| formula | symmetry | method | result |
|---|---|---|---|
| orthorhombic InAuLa2Te5 | No. 36 | r2SCAN+rVV10 | nearest neighbours (Au–Te) 2.66 Å; nearest neighbours (In–Te) 2.81 Å; nearest neighbours (La–Te) 3.28 Å |
| monoclinic FeSe3O9 | No. 9 | r2SCAN+U | nearest neighbours (Se–O) 1.59 Å; nearest neighbours (Fe–O) 2.06 Å |
| triclinic C12H24CoN18O10 | No. 2 | r2SCAN+rVV10 | nearest neighbours (O–H) 0.97 Å; nearest neighbours (N–H) 1.04 Å; nearest neighbours (C–N) 1.16 Å; nearest neighbours (Co–N) 2.03 Å |
| La2IrZn3Ga4 | P-4m2 | r²SCAN | nearest neighbours (Zn–Ga) 2.51 Å; nearest neighbours (Ir–Ga) 2.53 Å; nearest neighbours (La–Ga) 3.27 Å |
| hexagonal Sn2Pd4SrBa | No. 187 | r²SCAN | nearest neighbours (Pd–Sn) 2.71 Å; nearest neighbours (Sr–Pd) 3.10 Å; nearest neighbours (Ba–Pd) 3.28 Å |
| tetragonal Ga12RhSc3 | No. 123 | r²SCAN | nearest neighbours (Ga–Ga) 2.69 Å; nearest neighbours (Rh–Ga) 2.69 Å; nearest neighbours (Sc–Ga) 2.88 Å |
| cubic MoNb | No. 221 | r²SCAN | nearest neighbours (Nb–Mo) 2.79 Å |
| orthorhombic Zn3La3Ge2 | No. 63 | r²SCAN | nearest neighbours (Zn–Zn) 2.38 Å; nearest neighbours (Zn–Ge) 2.51 Å; nearest neighbours (La–Zn) 3.15 Å; nearest neighbours (La–Ge) 3.18 Å |
| triclinic C11H8Br3O7Re | No. 2 | r2SCAN+rVV10 | nearest neighbours (H–O) 0.97 Å; nearest neighbours (H–C) 1.08 Å; nearest neighbours (C–O) 1.16 Å; nearest neighbours (C–C) 1.38 Å; nearest neighbours (Re–C) 1.88 Å; nearest neighbours (C–Br) 1.90 Å |
| tetragonal BiSr2H | No. 129 | r2SCAN+rVV10 | nearest neighbours (Sr–H) 2.48 Å; nearest neighbours (Bi–H) 3.34 Å |
| BaMnFeP2 | I-4m2 | r²SCAN | nearest neighbours (Fe–P) 2.36 Å; nearest neighbours (Mn–P) 2.36 Å; nearest neighbours (Ba–P) 3.40 Å |
| orthorhombic NpRbSbO6 | No. 74 | r2SCAN+U | nearest neighbours (Sb–O) 1.96 Å; nearest neighbours (Np–O) 2.04 Å; nearest neighbours (Rb–O) 3.03 Å |
| orthorhombic Au4Ag3 | No. 71 | r²SCAN | nearest neighbours (Ag–Ag) 2.89 Å; nearest neighbours (Au–Au) 2.89 Å |
| trigonal Co8MgLa3 | No. 156 | r²SCAN | nearest neighbours (Co–Co) 2.47 Å; nearest neighbours (Mg–Co) 2.91 Å; nearest neighbours (La–Co) 2.95 Å |
| cubic TiRb2Br6 | No. 225 | r2SCAN+rVV10 | nearest neighbours (Ti–Br) 2.51 Å; nearest neighbours (Rb–Br) 3.68 Å |
| tetragonal spinel LiZnNbO4 | P4322 | r²SCAN | nearest neighbours (Nb–O) 1.87 Å; nearest neighbours (Zn–O) 1.96 Å; nearest neighbours (Li–O) 2.00 Å |
| triclinic C15H19AuClN3O | No. 2 | r2SCAN+rVV10 | nearest neighbours (H–O) 0.98 Å; nearest neighbours (H–C) 1.08 Å; nearest neighbours (N–C) 1.31 Å; nearest neighbours (C–C) 1.39 Å; nearest neighbours (Au–C) 1.97 Å; nearest neighbours (Au–Cl) 2.29 Å |
| BaCa4Zn5 | P4/mmm | r²SCAN | nearest neighbours (Ca–Zn) 3.12 Å; nearest neighbours (Ba–Zn) 3.49 Å |
| tetragonal AcAsSe | No. 129 | r2SCAN+rVV10 | nearest neighbours (As–As) 2.96 Å; nearest neighbours (Ac–Se) 3.09 Å |
| monoclinic IrLa3Ge3 | No. 12 | r²SCAN | nearest neighbours (Ir–Ge) 2.53 Å; nearest neighbours (Ge–Ge) 2.62 Å; nearest neighbours (La–Ir) 3.11 Å; nearest neighbours (La–Ge) 3.13 Å |
| hexagonal PtLaGe | No. 187 | r²SCAN | nearest neighbours (Pt–Ge) 2.51 Å; nearest neighbours (La–Pt) 3.28 Å |
| cubic TlAuLi2 | No. 216 | r²SCAN | nearest neighbours (Li–Au) 2.85 Å; nearest neighbours (Li–Tl) 2.85 Å |
| cubic GdAgRb2F6 | No. 225 | r²SCAN | nearest neighbours (Gd–F) 2.20 Å; nearest neighbours (Ag–F) 2.40 Å; nearest neighbours (Rb–F) 3.25 Å |
| tetragonal CeCm(PO4)2 | No. 119 | r2SCAN+U | nearest neighbours (P–O) 1.54 Å; nearest neighbours (Cm–O) 2.42 Å; nearest neighbours (Ce–O) 2.43 Å |